Calculated properties

With r2SCAN with HSE06 band edges, we obtain for NiGe/CdS(10-10) (remark: this method failed a lab check: a barrier's change between two contacts on one III–V crystal; this method failed a lab check: a barrier's change between two nitrides or other such compounds on Si or Ge) a φBn of 0.38 eV and a φBp of 1.79 eV.

With r2SCAN+rVV10 with HSE06 band edges, we obtain for perovskite KMgH₃(110) covered by α-V₃S(110) (remark: this method failed a lab check: a barrier's change between two metals on one substrate) a φBn of 0.51 eV and a φBp of 3.11 eV.

With r2SCAN+rVV10 with HSE06 band edges, we obtain for cubic antiperovskite Ca₃PN(110) covered by WC-type MoP(10-10) (remark: this method failed a lab check: a barrier's change between two metals on one substrate) a φBn of 1.69 eV and a φBp of -0.07 eV.

With r2SCAN with HSE06 band edges, we obtain for Ir/BAs(001) (remark: this method failed a lab check: a barrier's change between two contacts on one III–V crystal; this method failed a lab check: a barrier's change between two nitrides or other such compounds on Si or Ge) a φBn of 1.24 eV and a φBp of 0.523 eV.

With r2SCAN with HSE06 band edges, we obtain for ScAu/CdZnTe₂(110) (remark: this method failed its lab check) a φBn of 0.44 eV and a φBp of 1.04 eV.

With r2SCAN+rVV10 with HSE06 band edges, we obtain for Cmcm CaAg(001) on Fm-3m NaF(100) (remark: this method failed a lab check: a barrier's change between two metals on one substrate) a φBn of 1.56 eV and a φBp of 7.28 eV.

Calculations on hexagonal GaN(10-10) covered by hexagonal TaB₂(0001) with r2SCAN+rVV10 with HSE06 band edges (remark: this method failed a lab check: a barrier's change between two metals on one substrate) yield a φBn of 1.02 eV and a φBp of 2.18 eV.

With r2SCAN with HSE06 band edges, we obtain for TaSi2 on AlSb(001) (remark: this method failed a lab check: a barrier's change between two contacts on one III–V crystal; this method failed a lab check: a barrier's change between two nitrides or other such compounds on Si or Ge) a φBn of 0.982 eV and a φBp of 0.589 eV.